Computed values

At the vdW-DF-C09 level, MgS in P4/nmm (remark: doubtful: it relaxed to a cell whose proportions differ from the given one's by over 8%) shows a cell volume V (4 atoms) of 77.33 Å³.

At the OFR2 level, filled skutterudite CeFe4P12 in No. 204 shows a unit cell volume of 466.5 Å³, a number of formula units Z of 2 and a volume per atom of 13.72 Å³.

At the DFT-r2SCAN level, CuMoO4-III shows a cell volume of 133.6 Å³ and a number of atoms in the cell of 12.

According to r²SCAN+rVV10, rhombohedral Li2Mg2PN in No. 166 has a cell volume (hexagonal axes) of 250.7 Å³, a number of atoms in the cell of 18 and a volume per atom of 13.93 Å³.

According to DFT-PBE, trigonal Ga2AlAs3 in No. 156 has a cell volume of 142.2 Å³ and a number of atoms in the cell of 6.

At the PBEsol+U level, orthorhombic Hf2ZrTiO8 in No. 21 shows a cell volume V of 321.2 Å³ and a number of formula units Z of 2.

According to DFT-r2SCAN, orthorhombic TaW2C in No. 65 has a unit cell volume (8 atoms) of 113.9 Å³ and a volume per atom of 14.24 Å³.

At the MACE-MPA-0 (machine-learned potential) level, AgGaSe2O8 in C2/m shows a unit cell volume of 362.1 Å³ and a number of formula units Z of 2.

According to DFT-PBEsol, cubic LaZn in No. 221 has a cell volume V (Z = 1) of 50.14 Å³.

According to DFT-r2SCAN, rhombohedral Sc6PoO12 in No. 148 has a unit cell volume (hexagonal axes, 57 atoms) of 668.6 Å³.

According to r²SCAN+rVV10, rhombohedral InZr4Se8 in No. 166 has a volume of the conventional unit cell (hexagonal axes) of 1075 Å³ and a number of atoms in the cell of 39.

According to PET-MAD-S 1.6 (machine-learned potential), monoclinic GaAlSb2 in No. 8 has a cell volume V (16 atoms) of 467.7 Å³ and a volume per atom of 29.23 Å³.

According to DFT-r2SCAN, monoclinic Ba3ScInN4 in No. 15 has a unit cell volume of 1747 Å³, a number of atoms in the cell of 72 and a volume per atom of 24.27 Å³.

According to DFT-PBEsol, orthorhombic CrTe2 in No. 58 (remark: not the ground state) has a volume of the unit cell (Z = 2) of 138.8 Å³.

According to DFT-r2SCAN, Ta4Fe2N in Fd-3m has a volume of the unit cell of 1571 Å³, a number of atoms in the cell of 112 and a volume per atom of 14.03 Å³.

At the r²SCAN+D4 level, trigonal Bi2Se in No. 164 shows a conventional cell volume (Z = 3) of 288.5 Å³.